Calculated properties

- SrZrN2 [R-3m]: BLYP unit cell volume (hexagonal axes) 183.8 Å³, number of formula units Z 3
- SrSiCO [P3m1, No. 156]: PBEsol unit cell volume (4 atoms) 68.64 Å³, volume per atom 17.16 Å³
- lithium orthoniobate (Li3NbO4) [I-42m, No. 121]: PBEsol unit cell volume (16 atoms) 181.0 Å³
- KHF2 [R-3m]: PBEsol unit cell volume (hexagonal axes, 12 atoms) 204.3 Å³
- Sr2MgP2 [Cmc21]: PBEsol unit cell volume 524.2 Å³, number of formula units Z 4
- Mg4TiN4 [Cmcm, No. 63]: r2SCAN unit cell volume (36 atoms) 437.4 Å³, volume per atom 12.15 Å³
- SrEuAu2P2 [Imm2]: r2SCAN unit cell volume 541.2 Å³, number of formula units Z 4
- LuB6 [Pm-3m]: PET-OMAD-S (machine-learned potential) unit cell volume (7 atoms) 67.46 Å³
- C4H12F4O2Se2Sn2 [P-1, No. 2]: rVV10 unit cell volume (Z = 1) 309.8 Å³
- CoCuAl2 [I4/mmm, No. 139]: revTPSS unit cell volume 191.9 Å³, number of atoms in the cell 16
- NbW3Al4 [Pm, No. 6]: HSE06 unit cell volume (Z = 1) 124.7 Å³
- Cd3Zn3S5Se [Cm]: PET-OMat-S (machine-learned potential) unit cell volume (24 atoms) 567.8 Å³, volume per atom 23.66 Å³
- Hf5Rh4Zn [P4/mmm, No. 123]: r2SCAN unit cell volume (Z = 1) 173.0 Å³
- tetragonal tungsten trioxide [P4/ncc, No. 130]: PBE unit cell volume 227.3 Å³, number of atoms in the cell 16
- HfTi3Si2Ge2 [Pmm2, No. 25]: BLYP unit cell volume 138.8 Å³, number of formula units Z 1, volume per atom 17.35 Å³
- TlInAl2Po4 [P4/nbm, No. 125]: PET-MAD-S 1.6 (machine-learned potential) unit cell volume (16 atoms) 552.3 Å³
- Ba2SrY [Pmmm, No. 47]: r2SCAN unit cell volume (Z = 1) 200.7 Å³
- BaLa2Rh [R3m, No. 160]: r2SCAN unit cell volume (hexagonal axes) 481.7 Å³, number of formula units Z 3
- Mg2RuIn [P63/mmc, No. 194]: PBEsol unit cell volume 152.6 Å³, number of formula units Z 2
- Gd2IrO5 [C2/m, No. 12]: r²SCAN+rVV10 unit cell volume (Z = 4) 440.0 Å³, volume per atom 13.75 Å³
- AgCrO2 [C2/m]: SevenNet-l3i5 (machine-learned potential) (remark: doubtful) unit cell volume 101.2 Å³, number of atoms in the cell 8
- Fe6CoNi5Pt2 [Amm2, No. 38]: PBEsol unit cell volume 324.7 Å³, number of formula units Z 2
- ZrMoN2 [P-6m2]: PBE unit cell volume (Z = 1) 44.16 Å³, volume per atom 11.04 Å³
- Mg2PdPt [Cmmm, No. 65]: r2SCAN unit cell volume (8 atoms) 124.2 Å³
- B3PAsSb [P3m1, No. 156]: LDA unit cell volume (Z = 1) 84.60 Å³
- Na2ScInCl6 [R3, No. 146]: r2SCAN unit cell volume (hexagonal axes) 811.3 Å³, number of atoms in the cell 30
- ordered Cd0.5Zn0.5O [P-4m2, No. 115]: PBEsol unit cell volume 55.33 Å³, number of atoms in the cell 4
- La3SnO [Pm-3m, No. 221]: r²SCAN+rVV10 unit cell volume 127.7 Å³, number of atoms in the cell 5, volume per atom 25.54 Å³
- Y3NbO7 [Cmcm, No. 63]: PBEsol unit cell volume 563.4 Å³, number of atoms in the cell 44, volume per atom 12.80 Å³
- MgBeZn2S4 [R3m, No. 160]: PBEsol unit cell volume (hexagonal axes, Z = 3) 449.2 Å³
- Cs2NdIO6 [Fm-3m, No. 225]: r²SCAN+rVV10 unit cell volume 638.8 Å³, number of atoms in the cell 40
- Sn2Pb9Si5 [R3m, No. 160]: PBEsol unit cell volume (hexagonal axes) 1312 Å³, number of atoms in the cell 48, volume per atom 27.32 Å³